1. Heusler Ru2TiSn [Fm-3m], at 600 K: r2SCAN frequency below which heat is carried (50%) 116 cm-1, frequency below which heat is carried (90%) 215 cm-1
2. NdGa3(BO3)4 [R32, rhombohedral], at 300 K: r2SCAN frequency below which heat is carried (50%) 88 cm-1, frequency below which heat is carried (90%) 220 cm-1
3. ZrSnO4 [C2/c, monoclinic], at 300 K: r2SCAN frequency below which heat is carried (50%) 77 cm-1, frequency below which heat is carried (90%) 269 cm-1
4. CdAl4As4Se [R3m, rhombohedral], at 300 K: r2SCAN frequency below which heat is carried (50%) 82 cm-1, frequency below which heat is carried (90%) 126 cm-1
5. CsSm2CuSe4 [Cmcm, orthorhombic], at 300 K: r²SCAN+rVV10 frequency below which heat is carried (50%) 36 cm-1, frequency below which heat is carried (90%) 77 cm-1
6. Sb2O5 [C2/c], at 300 K: r2SCAN frequency below which heat is carried (50%) 75 cm-1, frequency below which heat is carried (90%) 170 cm-1
7. MoSi2-type OsAl2, at 300 K: r2SCAN frequency below which heat is carried (50%) 93 cm-1, frequency below which heat is carried (90%) 291 cm-1
8. SrAl2As2 [R-3m], at 300 K: r²SCAN+rVV10 frequency below which heat is carried (50%) 80 cm-1, frequency below which heat is carried (90%) 139 cm-1
9. SiSeS [Ima2], at 600 K: r²SCAN+rVV10 frequency below which heat is carried (50%) 59 cm-1, frequency below which heat is carried (90%) 246 cm-1
10. GaAl3Sb4 [P-43m, cubic], at 600 K: r²SCAN+rVV10 frequency below which heat is carried (50%) 39 cm-1, frequency below which heat is carried (90%) 87 cm-1
11. CoAsS [Pca2_1, orthorhombic], at 300 K: r2SCAN frequency below which heat is carried (50%) 106 cm-1, frequency below which heat is carried (90%) 209 cm-1
12. AgAl3As2Te2 [P-4m2, tetragonal], at 300 K: r²SCAN+rVV10 frequency below which heat is carried (50%) 63 cm-1, frequency below which heat is carried (90%) 183 cm-1
13. K4MnBr6 [R-3c, rhombohedral], at 300 K: r²SCAN+U+rVV10 frequency below which heat is carried (50%) 26 cm-1, frequency below which heat is carried (90%) 82 cm-1
14. Ca4TaN4 [P-1, triclinic], at 600 K: r2SCAN frequency below which heat is carried (50%) 57 cm-1, frequency below which heat is carried (90%) 180 cm-1
15. BaGd2O4 [Fd-3m, cubic], at 300 K: r2SCAN frequency below which heat is carried (50%) 40 cm-1, frequency below which heat is carried (90%) 109 cm-1
16. Ca5In2Sb6 [Pbam], at 300 K: r²SCAN+rVV10 frequency below which heat is carried (50%) 35 cm-1, frequency below which heat is carried (90%) 90 cm-1